Q: What does r²SCAN give for the (001) surface plane of open-framework elemental silicon (Si24) (Cmcm, #63) (Si-terminated, with Si and Si beneath, from the bulk band edges)?
A: The E_vac − E_CBM is 4.06 eV.
In experiments on Si (diamond, Fd-3m), the surface electron affinity is 4.01 eV (300 K).

Task: estimate the LDA result for Sb incorporated on the Se sublattice (Sb_Se) in a sheet of HgTeSe2 (substitution level 1/24) (remark: doubtful).
Answer: E_vac − E_CBM 5.43 eV

Q: What does HISS give for the (11-20) surface plane of PbSnSe2 (R-3m, #166) (t_film = 4.3 Å)?
A: The E_vac − E_CBM is 3.28 eV.

Task: estimate the r²SCAN result for the (010) surface plane of sodium acid fluoride (Pnnm, #58) (F-terminated, with NaH beneath, from the bulk band edges).
Answer: E_vac − E_CBM 1.12 eV

Q: What does r²SCAN give for the (01-12) surface plane of Ag3MnSc3S8 (R-3m, #166) (terminated by AgMnScS3 (out of AgMnScS4), with S beneath, from the bulk band edges)?
A: The E_vac − E_CBM is 5.09 eV.

Task: estimate the HSE06 result for the (001) surface plane of Cu2CdSiS4 (I-42m, #121) (terminated by half a plane of Cu, with 2 S beneath, from the bulk band edges).
Answer: E_vac − E_CBM 3.32 eV

Task: estimate the r²SCAN result for the (111) surface plane of MgVN2 (P2/c, #13) (MgVN2-terminated, with MgVN2 beneath, from the bulk band edges).
Answer: E_vac − E_CBM 3.10 eV

Q: What does HISS give for a 2D sheet of Hf3TiSe8?
A: The E_vac − E_CBM is 5.06 eV.

Q: What does r²SCAN give for the (10-14) surface plane of silver titanium phosphate (R-3c, #167) (O-terminated, with TiO beneath, from the bulk band edges)?
A: The E_vac − E_CBM is 4.45 eV.

Q: What does r²SCAN give for the (0001) surface plane of Cs3NaMo2O8 (P-3m1, #164) (terminated by half a plane of Na, with Cs beneath, from the bulk band edges)?
A: The E_vac − E_CBM is 0.30 eV.

Q: What does r²SCAN give for the (100) surface plane of La2W2O9 (P-1, #2) (O-terminated, with La beneath, from the bulk band edges)?
A: The E_vac − E_CBM is 3.18 eV.

Task: estimate the HSE06 result for the (100) surface plane of cubic perovskite cesium strontium trifluoride (SrF2-terminated, with CsF beneath, from the bulk band edges).
Answer: E_vac − E_CBM -0.69 eV

Q: What does HSE06 give for the (310) surface plane of Zn3Sb4O6F6 (I-43m, #217) (terminated by F (out of O2F2), with O (out of O2F2), Sb, Zn2F2, Sb, OF2 (out of O2F2) and ZnO2 beneath, from the bulk band edges)?
A: The E_vac − E_CBM is 3.98 eV.

Task: estimate the r²SCAN result for the (101) surface plane of CuGaAl4Se8 (P-42m, #111) (terminated by 2 Se, with 2 Al beneath, from the bulk band edges).
Answer: E_vac − E_CBM 4.22 eV

Q: What does r²SCAN give for the (110) surface plane of Na2Li2B2O5 (Cmcm, #63) (terminated by half a plane of Na, with Na beneath, from the bulk band edges)?
A: The E_vac − E_CBM is -0.54 eV.

Q: What does HSE06 give for the (0001) surface plane of ZnFeIrO6 (P-31c, #163) (Zn-terminated, with 3 O beneath, from the bulk band edges)?
A: The E_vac − E_CBM is 4.72 eV.

Q: What does r²SCAN give for the (100) surface plane of Zn2Ge3O8 (P4332, #212) (terminated by half a plane of Zn, with Ge3O8, 2 Zn, Ge3O8, 2 Zn, Ge3O8 and 2 Zn beneath, from the bulk band edges)?
A: The E_vac − E_CBM is 4.61 eV.

Q: What does HSE06 give for the (111) surface plane of Mg2(BO3)F (Pnma, #62) (Mg-terminated, with OF beneath, from the bulk band edges)?
A: The E_vac − E_CBM is -0.02 eV.

Task: estimate the HSE06 result for the (01-15) surface of Hf2Ru3Sb2 (R3m) (ending in Hf over Ru and Sb, from the bulk band edges).
Answer: E_vac − E_CBM 2.38 eV

Task: estimate the r2SCAN+rVV10 result for the (0001) surface of GaGeAsS (P3m1) (ending in As over Ge, from the bulk band edges).
Answer: E_vac − E_CBM 4.16 eV

Task: estimate the r²SCAN result for the (110) surface of TaSbO4 (Pnna) (ending in O over O, O, Ta and O, from the bulk band edges).
Answer: E_vac − E_CBM 3.60 eV

Q: What does HSE06 give for the (10-1) surface plane of BaSrTiSe4 (P21/m, #11) (Sr-terminated, with Se beneath, from the bulk band edges)?
A: The E_vac − E_CBM is 2.36 eV.

Task: estimate the r²SCAN result for the (001) surface of Ba3Al4O9 (P-1) (ending in AlO over 2 O, from the bulk band edges).
Answer: E_vac − E_CBM 1.12 eV

Q: What does r2SCAN+D3(BJ)-ATM give for the (110) surface plane of disodium peroxide (Cmce, #64) (t_film = 10.7 Å)?
A: The E_vac − E_CBM is 0.91 eV.